* Ti3Nb2Mn5 (P4/nmm): r2SCAN total magnetic moment 2.14 μB/formula unit
* CaMgPd (P-62m): PBE total magnetic moment 0.00 μB/formula unit
* Se4Tl3V (I-43m): r2SCAN+rVV10 total magnetic moment 0.00 μB/formula unit
* RbPaBr5 (C2/c): r2SCAN+rVV10 total magnetic moment 0.00 μB/formula unit
* Al3BiTe6 (P-31m): r2SCAN+rVV10 total magnetic moment 0.00 μB/formula unit
* Mn3TiN3 (P4/mmm): r2SCAN total magnetic moment 2.85 μB/formula unit
* Br5FRb2Re (I4mm): r2SCAN+rVV10 total magnetic moment 0.00 μB/formula unit
* BaBe2MnF8 (C2/m): r2SCAN+U total magnetic moment 5.00 μB/formula unit
* AgCl6MoNa2 (P-31c): r2SCAN+rVV10 total magnetic moment 0.00 μB/formula unit
* Zr3NiAs2 (Pnma): r2SCAN total magnetic moment 0.00 μB/formula unit
* Cu8Ni4Y (I4/mmm): r2SCAN total magnetic moment 0.00 μB/formula unit
* Co2Hf2InIr2Sn (P-4m2): r2SCAN (remark: another spin order may be lower) total magnetic moment 3.00 μB/formula unit
* B2CrO6Y (R-3): r2SCAN+U (remark: the magnetic order is undecided) total magnetic moment 3.0 μB/formula unit
* AgCrTe2 (Cm): r2SCAN (remark: not the ground state) total magnetic moment 0.00 μB/formula unit
* NNaSr2 (P-3m1): PBEsol total magnetic moment 0.00 μB/formula unit
* Cu2Se4W (I-42m): HSE06+D3 total magnetic moment 0.00 μB/formula unit